Within HSE06 with spin–orbit coupling, Y3SbO3 [C2/m] is found to have a undoped conductivity over relaxation time (best conducting, 600 K) of 0.0084 ×10¹⁸ per Ω m s, a undoped conductivity over relaxation time (best conducting, 900 K) of 0.28 ×10¹⁸ per Ω m s, a undoped conductivity over relaxation time (second, 600 K) of 0.00066 ×10¹⁸ per Ω m s, a undoped conductivity over relaxation time (second, 900 K) of 0.018 ×10¹⁸ per Ω m s, a undoped conductivity over relaxation time (third, 600 K) of 0.00017 ×10¹⁸ per Ω m s and a undoped conductivity over relaxation time (third, 900 K) of 0.0051 ×10¹⁸ per Ω m s.